First-principles data

formula, symmetry, theory, remark, result
TiBiMn2O6, R3, DFT (PBEsol), another spin order may be lower, magnetic moment per formula unit 1.0 μB
intermetallic Ti2CrRu, "P4/mmm, tetragonal", DFT (r2SCAN), -, total magnetic moment per formula unit 1.71 μB
InTaO4 (indium tantalate), "Pnc2, orthorhombic", r²SCANh, -, net moment 0.00 μB per formula unit
nickel hafnium sulfide Ni2Hf3S6, "P31m, trigonal", DFT (r2SCAN), -, net magnetic moment 0.00 μB per formula unit